According to GGA-PBEsol, tetragonal Ba2F2FeO2 (I4/mmm) has a conventional cell volume of 220.0 Å³ and a number of formula units Z of 2.
According to PET-OMAD-S (machine-learned potential), monoclinic AsHgI3Zn2 (Pm) has a conventional cell volume (Z = 1) of 233.8 Å³.
At the r²SCAN level, tetragonal Al3CuNi2 (P4/mmm) shows a conventional cell volume of 72.54 Å³ and a number of atoms in the cell of 6.
According to PET-OMAD-S (machine-learned potential), TaNbW8Mo2 (Cm) has a conventional cell volume of 381.9 Å³ and a number of atoms in the cell of 24.
According to MACE-MPA-0 (machine-learned potential), B20 CoSi (P213) has a conventional cell volume (Z = 4) of 85.91 Å³.
According to GGA-PBEsol, trigonal C3Nb4Zr2 (P-3m1) has a conventional cell volume (9 atoms) of 131.5 Å³ and a volume per atom of 14.61 Å³.
At the r²SCAN+rVV10 level, Ge4Te3S (R3m) shows a conventional cell volume (hexagonal axes, 24 atoms) of 625.0 Å³ and a volume per atom of 26.04 Å³.
According to LDA, rhombohedral HgO3Ti (R3c) has a conventional cell volume (hexagonal axes) of 331.2 Å³, a number of formula units Z of 6 and a volume per atom of 11.04 Å³.
At the GGA-PBEsol level, cubic CuH3Pb (Pm-3m) shows a conventional cell volume (5 atoms) of 50.91 Å³.
At the GGA-PBE level, orthorhombic ordered WSn0.2Si1.8 (Fmm2) shows a conventional cell volume of 859.6 Å³ and a number of atoms in the cell of 60.
At the r²SCAN level, orthorhombic Al5Ni2Rh2Si3 (Fmm2) shows a conventional cell volume (48 atoms) of 713.1 Å³ and a volume per atom of 14.86 Å³.
According to r²SCAN+D3(BJ), Ca2Pd3Sn2 (R3m) has a conventional cell volume (hexagonal axes) of 438.5 Å³ and a number of formula units Z of 3.
According to HSE06, rhombohedral PtRh (R-3m) has a conventional cell volume (hexagonal axes, Z = 6) of 172.4 Å³.
According to r²SCAN, zinc blende InSb (F-43m) has a conventional cell volume of 282.2 Å³ and a number of formula units Z of 4.
According to PBE+D3(BJ), trigonal Se7TeV3W (P3m1) has a conventional cell volume of 239.7 Å³ and a number of atoms in the cell of 12.
According to r²SCAN, Pt2CuAl (Pmmm) has a conventional cell volume of 55.00 Å³ and a number of atoms in the cell of 4.
According to r²SCAN, tetragonal Co2GeO4 (I-42d) has a conventional cell volume of 338.5 Å³, a number of atoms in the cell of 28 and a volume per atom of 12.09 Å³.
According to r²SCAN, trigonal Al2C (P-3m1) has a conventional cell volume (6 atoms) of 81.96 Å³.
At the r²SCAN level, tetragonal AuGa3La (I4mm) shows a conventional cell volume (10 atoms) of 205.4 Å³ and a volume per atom of 20.54 Å³.
At the PET-OMat-S (machine-learned potential) level, MgCo2S4 (Fd-3m) shows a conventional cell volume (Z = 8) of 938.5 Å³ and a volume per atom of 16.76 Å³.
According to r²SCAN, rhombohedral CaMgS2 (R-3m) has a conventional cell volume (hexagonal axes) of 243.0 Å³ and a number of formula units Z of 3.
At the r²SCAN level, tetragonal N2SrTi (P4/nmm) shows a conventional cell volume (8 atoms) of 115.9 Å³.
At the r²SCAN-L level, trigonal N2S2Ti3Zr (P3m1) shows a conventional cell volume of 103.3 Å³ and a number of formula units Z of 1.
At the r²SCAN level, orthorhombic C3Si2Zr (Imm2) shows a conventional cell volume of 145.6 Å³ and a number of atoms in the cell of 12.